Calculated properties

Task: estimate the r2SCAN+rVV10 result for CdMoTeO6 (P-421m).
Answer: S_vib(50 K) 22.5 J/(mol K), S_vib(100 K) 67.5 J/(mol K), S_vib(200 K) 147.6 J/(mol K), S_vib(298 K) 210.6 J/(mol K), S_vib(600 K) 344.7 J/(mol K) and S_vib(1000 K) 453.6 J/(mol K)

Q: What does r2SCAN+rVV10 give for Ba2ScAlS5 (Cmc21)?
A: The S_vib(50 K) is 28.8 J/(mol K), the S_vib(100 K) is 88.2 J/(mol K), the S_vib(200 K) is 196.2 J/(mol K), the S_vib(298 K) is 273.6 J/(mol K), the S_vib(600 K) is 423.0 J/(mol K) and the S_vib(1000 K) is 535.5 J/(mol K).

Task: estimate the r2SCAN+rVV10 result for Ba6Te5Se (C2/m).
Answer: S_vib(50 K) 119 J/(mol K), S_vib(100 K) 278 J/(mol K), S_vib(200 K) 473 J/(mol K), S_vib(298 K) 589 J/(mol K), S_vib(600 K) 797 J/(mol K) and S_vib(1000 K) 949 J/(mol K)

Task: estimate the r2SCAN meta-GGA result for rhombohedral BaSb₂B₂O₇ (#155).
Answer: S_vib(50 K) 29 J/(mol K), S_vib(100 K) 79 J/(mol K), S_vib(200 K) 166 J/(mol K), S_vib(298 K) 236 J/(mol K), S_vib(600 K) 401 J/(mol K) and S_vib(1000 K) 541 J/(mol K)

Task: estimate the r2SCAN meta-GGA result for cubic Tb₃Cu₃Sb₄ (#220).
Answer: S_vib(50 K) 51 J/(mol K), S_vib(100 K) 154 J/(mol K), S_vib(200 K) 303 J/(mol K), S_vib(298 K) 398 J/(mol K), S_vib(600 K) 569 J/(mol K) and S_vib(1000 K) 696 J/(mol K)

Q: What does r2SCAN+U give for trigonal CaMnSbO₆ (#163)?
A: The S_vib(50 K) is 11.7 J/(mol K), the S_vib(100 K) is 41.4 J/(mol K), the S_vib(200 K) is 109.8 J/(mol K), the S_vib(298 K) is 171.0 J/(mol K), the S_vib(600 K) is 306.0 J/(mol K) and the S_vib(1000 K) is 415.8 J/(mol K).

Task: estimate the r2SCAN+rVV10 result for tetragonal ZrTe₄ (#124).
Answer: S_vib(50 K) 33.5 J/(mol K), S_vib(100 K) 89.0 J/(mol K), S_vib(200 K) 164.5 J/(mol K), S_vib(298 K) 212.0 J/(mol K), S_vib(600 K) 298.0 J/(mol K) and S_vib(1000 K) 361.0 J/(mol K)

Task: estimate the r2SCAN+rVV10 result for rhombohedral GeSb₂Se₄ (#160).
Answer: S_vib(50 K) 51.1 J/(mol K), S_vib(100 K) 130.9 J/(mol K), S_vib(200 K) 237.3 J/(mol K), S_vib(298 K) 304.5 J/(mol K), S_vib(600 K) 424.9 J/(mol K) and S_vib(1000 K) 513.1 J/(mol K)

Task: estimate the r2SCAN meta-GGA result for C15 LaNi₂.
Answer: S_vib(50 K) 16.5 J/(mol K), S_vib(100 K) 46.5 J/(mol K), S_vib(200 K) 90.3 J/(mol K), S_vib(298 K) 118.8 J/(mol K), S_vib(600 K) 170.1 J/(mol K) and S_vib(1000 K) 207.9 J/(mol K)
In experiments on LaNi2 (phase not stated), the standard entropy is 121.95 J/(mol K) (298.15 K, heat capacity integration).

Task: estimate the r2SCAN meta-GGA result for 3R-CuRhO₂.
Answer: S_vib(50 K) 6.8 J/(mol K), S_vib(100 K) 22.4 J/(mol K), S_vib(200 K) 52.4 J/(mol K), S_vib(298 K) 79.2 J/(mol K), S_vib(600 K) 138.0 J/(mol K) and S_vib(1000 K) 186.4 J/(mol K)

Q: What does r2SCAN+U+rVV10 give for monoclinic CoTeO₄ (#10)?
A: The S_vib(50 K) is 8.4 J/(mol K), the S_vib(100 K) is 27.0 J/(mol K), the S_vib(200 K) is 69.0 J/(mol K), the S_vib(298 K) is 108.0 J/(mol K), the S_vib(600 K) is 195.6 J/(mol K) and the S_vib(1000 K) is 268.2 J/(mol K).

Task: estimate the r2SCAN meta-GGA result for rhombohedral Zn₃GaAlSe₆ (#146).
Answer: S_vib(50 K) 51 J/(mol K), S_vib(100 K) 141 J/(mol K), S_vib(200 K) 286 J/(mol K), S_vib(298 K) 386 J/(mol K), S_vib(600 K) 571 J/(mol K) and S_vib(1000 K) 710 J/(mol K)

Task: estimate the r2SCAN+U result for orthorhombic Zn₃CoO₄ (#31).
Answer: S_vib(50 K) 13.6 J/(mol K), S_vib(100 K) 48.8 J/(mol K), S_vib(200 K) 117.6 J/(mol K), S_vib(298 K) 176.0 J/(mol K), S_vib(600 K) 298.4 J/(mol K) and S_vib(1000 K) 396.8 J/(mol K)

Q: What does r2SCAN meta-GGA give for monoclinic KErW₂O₈ (potassium erbium double tungstate) (#15)?
A: The S_vib(50 K) is 20 J/(mol K), the S_vib(100 K) is 72 J/(mol K), the S_vib(200 K) is 172 J/(mol K), the S_vib(298 K) is 253 J/(mol K), the S_vib(600 K) is 431 J/(mol K) and the S_vib(1000 K) is 575 J/(mol K).

Q: What does r2SCAN meta-GGA give for PrGaO3 (Pnma)?
A: The S_vib(50 K) is 6.0 J/(mol K), the S_vib(100 K) is 24.5 J/(mol K), the S_vib(200 K) is 67.0 J/(mol K), the S_vib(298 K) is 103.0 J/(mol K), the S_vib(600 K) is 180.0 J/(mol K) and the S_vib(1000 K) is 241.0 J/(mol K).

Q: What does r2SCAN+rVV10 give for rhombohedral SnGeO₃ (#148)?
A: The S_vib(50 K) is 7.5 J/(mol K), the S_vib(100 K) is 25.5 J/(mol K), the S_vib(200 K) is 62.5 J/(mol K), the S_vib(298 K) is 95.5 J/(mol K), the S_vib(600 K) is 169.5 J/(mol K) and the S_vib(1000 K) is 230.0 J/(mol K).

Q: What does r2SCAN meta-GGA give for orthorhombic TeO₃ (tellurium trioxide) (#52)?
A: The S_vib(50 K) is 4.4 J/(mol K), the S_vib(100 K) is 15.2 J/(mol K), the S_vib(200 K) is 41.6 J/(mol K), the S_vib(298 K) is 66.0 J/(mol K), the S_vib(600 K) is 122.8 J/(mol K) and the S_vib(1000 K) is 170.8 J/(mol K).
Experiment gives TeO3 (R-3c) a standard entropy of 63.48 J/(mol K) (298 K).

Task: estimate the r2SCAN+U result for monoclinic Cr₂(PO₄)(P₂O₇) (#15).
Answer: S_vib(50 K) 10 J/(mol K), S_vib(100 K) 45 J/(mol K), S_vib(200 K) 138 J/(mol K), S_vib(298 K) 226 J/(mol K), S_vib(600 K) 435 J/(mol K) and S_vib(1000 K) 621 J/(mol K)

Task: estimate the r2SCAN+rVV10 result for triclinic MgHgSe₂ (#1).
Answer: S_vib(50 K) 37.6 J/(mol K), S_vib(100 K) 76.0 J/(mol K), S_vib(200 K) 132.0 J/(mol K), S_vib(298 K) 168.8 J/(mol K), S_vib(600 K) 236.4 J/(mol K) and S_vib(1000 K) 287.2 J/(mol K)

Task: estimate the r2SCAN+rVV10 result for NbP2S6 (P1).
Answer: S_vib(50 K) 21.6 J/(mol K), S_vib(100 K) 70.2 J/(mol K), S_vib(200 K) 162.0 J/(mol K), S_vib(298 K) 232.2 J/(mol K), S_vib(600 K) 375.3 J/(mol K) and S_vib(1000 K) 486.0 J/(mol K)

Q: What does r2SCAN meta-GGA give for orthorhombic Rb₂BiMoO₄(PO₄) (#73)?
A: The S_vib(50 K) is 53 J/(mol K), the S_vib(100 K) is 134 J/(mol K), the S_vib(200 K) is 257 J/(mol K), the S_vib(298 K) is 348 J/(mol K), the S_vib(600 K) is 538 J/(mol K) and the S_vib(1000 K) is 694 J/(mol K).

Q: What does r2SCAN+rVV10 give for tetragonal CsLiCl₂ (#129)?
A: The S_vib(50 K) is 26.4 J/(mol K), the S_vib(100 K) is 64.8 J/(mol K), the S_vib(200 K) is 120.0 J/(mol K), the S_vib(298 K) is 156.8 J/(mol K), the S_vib(600 K) is 224.4 J/(mol K) and the S_vib(1000 K) is 274.8 J/(mol K).

Q: What does r2SCAN meta-GGA give for trigonal Rb₂MgFeH₆ (#164)?
A: The S_vib(50 K) is 29 J/(mol K), the S_vib(100 K) is 70 J/(mol K), the S_vib(200 K) is 130 J/(mol K), the S_vib(298 K) is 176 J/(mol K), the S_vib(600 K) is 287 J/(mol K) and the S_vib(1000 K) is 393 J/(mol K).

Q: What does r2SCAN+U give for tetragonal BaSrMnO₄ (#107)?
A: The S_vib(50 K) is 9.1 J/(mol K), the S_vib(100 K) is 38.5 J/(mol K), the S_vib(200 K) is 102.9 J/(mol K), the S_vib(298 K) is 156.1 J/(mol K), the S_vib(600 K) is 266.7 J/(mol K) and the S_vib(1000 K) is 352.8 J/(mol K).

Task: estimate the r2SCAN meta-GGA result for monoclinic K₃Tb(PO₄)₂ (#11).
Answer: S_vib(50 K) 24 J/(mol K), S_vib(100 K) 90 J/(mol K), S_vib(200 K) 209 J/(mol K), S_vib(298 K) 301 J/(mol K), S_vib(600 K) 500 J/(mol K) and S_vib(1000 K) 666 J/(mol K)

Task: estimate the r2SCAN+rVV10 result for BaSr4Te5 (I4/mmm).
Answer: S_vib(50 K) 84 J/(mol K), S_vib(100 K) 210 J/(mol K), S_vib(200 K) 368 J/(mol K), S_vib(298 K) 465 J/(mol K), S_vib(600 K) 638 J/(mol K) and S_vib(1000 K) 765 J/(mol K)

Q: What does r2SCAN meta-GGA give for A15 V₃Au?
A: The S_vib(50 K) is 10.0 J/(mol K), the S_vib(100 K) is 38.0 J/(mol K), the S_vib(200 K) is 89.6 J/(mol K), the S_vib(298 K) is 125.2 J/(mol K), the S_vib(600 K) is 192.8 J/(mol K) and the S_vib(1000 K) is 243.2 J/(mol K).

Task: estimate the r2SCAN meta-GGA result for TiCu2P (I41/amd).
Answer: S_vib(50 K) 5.6 J/(mol K), S_vib(100 K) 27.2 J/(mol K), S_vib(200 K) 73.2 J/(mol K), S_vib(298 K) 107.2 J/(mol K), S_vib(600 K) 173.2 J/(mol K) and S_vib(1000 K) 223.6 J/(mol K)

Task: estimate the r2SCAN+U result for rhombohedral Ni₂FeSbO₆ (#146).
Answer: S_vib(50 K) 6 J/(mol K), S_vib(100 K) 31 J/(mol K), S_vib(200 K) 103 J/(mol K), S_vib(298 K) 170 J/(mol K), S_vib(600 K) 319 J/(mol K) and S_vib(1000 K) 440 J/(mol K)

Task: estimate the r2SCAN+rVV10 result for trigonal BaMg₅Bi₄ (#164).
Answer: S_vib(50 K) 79 J/(mol K), S_vib(100 K) 181 J/(mol K), S_vib(200 K) 326 J/(mol K), S_vib(298 K) 420 J/(mol K), S_vib(600 K) 590 J/(mol K) and S_vib(1000 K) 717 J/(mol K)

Task: estimate the r2SCAN meta-GGA result for tetragonal Pb₂ZrTiO₆ (PZT 50/50) (#99).
Answer: S_vib(50 K) 37 J/(mol K), S_vib(100 K) 92 J/(mol K), S_vib(200 K) 189 J/(mol K), S_vib(298 K) 265 J/(mol K), S_vib(600 K) 420 J/(mol K) and S_vib(1000 K) 543 J/(mol K)

Task: estimate the r2SCAN+U+rVV10 result for monoclinic VF₄ (vanadium tetrafluoride) (#14).
Answer: S_vib(50 K) 9.0 J/(mol K), S_vib(100 K) 32.0 J/(mol K), S_vib(200 K) 77.0 J/(mol K), S_vib(298 K) 113.0 J/(mol K), S_vib(600 K) 189.0 J/(mol K) and S_vib(1000 K) 250.0 J/(mol K)
When it is measured, the standard entropy is 121.3 J/(mol K) (298.15 K).